{"formula": "Ta2GaC (0001)/LiZn (111)", "xc": "r²SCAN+rVV10", "interface separation energy [J m-2]": 2.67, "shortest distance across the interface [Å]": 2.72, "contact potential difference Φ(film) − Φ(substrate) [eV]": 2.03}
{"formula": "LaOBr (001)/TmOI (001)", "xc": "r²SCAN+rVV10", "interface separation energy [J m-2]": 0.177, "shortest distance across the interface [Å]": 3.70, "dipole potential step across the interface [eV]": 0.0515}
{"formula": "TmMg (111)/Zr3Al3C5 (0001)", "xc": "r²SCAN+rVV10", "interface separation energy [J m-2]": 2.40, "shortest distance across the interface [Å]": 2.78, "contact potential difference Φ(film) − Φ(substrate) [eV]": 0.96}
{"formula": "Ti3AlC (100)/Ti3InN (100)", "xc": "r²SCAN+rVV10", "interface separation energy [J m-2]": 5.01, "shortest distance across the interface [Å]": 2.10, "contact potential difference Φ(film) − Φ(substrate) [eV]": 0.699}
{"formula": "Pm-3m SrTiO3(110) on I-42d ZnGeAs2(110)", "xc": "r²SCAN+rVV10", "interface separation energy [J m-2]": 1.13, "shortest distance across the interface [Å]": 1.87, "dipole potential step across the interface [eV]": -1.44}
{"formula": "I-42d ZnSnP2(100) on I4/mmm Sr2TiO4(001)", "xc": "r²SCAN+rVV10", "interface separation energy [J m-2]": 0.345, "shortest distance across the interface [Å]": 1.66, "dipole potential step across the interface [eV]": 3.23}
{"formula": "TiSi2 (111) [Fddd]/V5Si3 (100)", "xc": "r²SCAN+rVV10", "interface separation energy [J m-2]": 4.16, "shortest distance across the interface [Å]": 2.35, "contact potential difference Φ(film) − Φ(substrate) [eV]": 0.81}
{"formula": "LaOCl (001)/Ge (100)", "xc": "r²SCAN+rVV10", "interface separation energy [J m-2]": 0.345, "shortest distance across the interface [Å]": 3.56, "dipole potential step across the interface [eV]": 0.893}